Simulation summary

r²SCAN with the coupling to phonons predicts that scandium zirconium nitride (Sc3ZrN3) in No. 8 (spin-orbit: if heavy) has a Sommerfeld coefficient γ in r2SCAN, with any correction for spin-orbit coupling of 7.07 mJ/(mol K²). Eliashberg theory (on r²SCAN's linear response, with PBEsol's spin-orbit correction) predicts that palladium telluride (Pd3Te8) in No. 148 has a Sommerfeld coefficient γ in r2SCAN, with any correction for spin-orbit coupling of 20.33 mJ/(mol K²), a superconducting temperature by anisotropic Eliashberg theory in r2SCAN, with any correction for spin-orbit coupling of 2.3 K, an electron-phonon coupling λ of 0.65, a superconducting temperature by isotropic Eliashberg theory of 2.1 K, a spread of the superconducting gap over the Fermi surface in r2SCAN, with any correction for spin-orbit coupling of 44 % and a London penetration depth without defects in r2SCAN, with any correction for spin-orbit coupling of 60 nm. r²SCAN with the coupling to phonons gives CuScTiBSe2 in P3m1 (spin-orbit: if heavy) a Sommerfeld coefficient γ in r2SCAN, with any correction for spin-orbit coupling of 7.41 mJ/(mol K²). Eliashberg theory (on r²SCAN's linear response, with PBEsol's spin-orbit correction) gives intermetallic Hf2Pd3Cu in No. 99 a Sommerfeld coefficient γ in r2SCAN, with any correction for spin-orbit coupling of 4.84 mJ/(mol K²), a superconducting temperature by anisotropic Eliashberg theory in r2SCAN, with any correction for spin-orbit coupling of 0.0 K, an electron-phonon coupling λ of 0.154, a superconducting temperature by isotropic Eliashberg theory in r2SCAN, with any correction for spin-orbit coupling of 0.0 K, a product of λ and the phonons' mean square energy in r2SCAN, with any correction for spin-orbit coupling of 31 meV² and a logarithmic mean energy of the phonons that couple of 11.9 meV. r²SCAN with the coupling to phonons gives yttrium niobium carbide (YNb5C6) in No. 12 (spin-orbit: if heavy) a Sommerfeld coefficient γ in r2SCAN, with any correction for spin-orbit coupling of 16.12 mJ/(mol K²). In experiments on Ta2Ge (phase not stated), the superconducting temperature is 1.6 K. Eliashberg theory (on r²SCAN's linear response, with PBEsol's spin-orbit correction) predicts that Ta2Ge in Pnma has a Sommerfeld coefficient γ in r2SCAN, with any correction for spin-orbit coupling of 2.55 mJ/(mol K²), a superconducting temperature by anisotropic Eliashberg theory in r2SCAN, with any correction for spin-orbit coupling of 0.0 K, an electron-phonon coupling λ of 0.28, a superconducting temperature by isotropic Eliashberg theory of 0.0 K, a product of λ and the phonons' mean square energy in r2SCAN, with any correction for spin-orbit coupling of 81 meV² and a logarithmic mean energy of the phonons that couple in r2SCAN, with any correction for spin-orbit coupling of 14.6 meV. r²SCAN with the coupling to phonons predicts that intermetallic TiAl7 in No. 123 (spin-orbit: if heavy) has a Sommerfeld coefficient γ in r2SCAN, with any correction for spin-orbit coupling of 17.74 mJ/(mol K²). r²SCAN with the coupling to phonons predicts that NiSi2 in Fm-3m has a Sommerfeld coefficient γ in r2SCAN, with any correction for spin-orbit coupling of 2.44 mJ/(mol K²).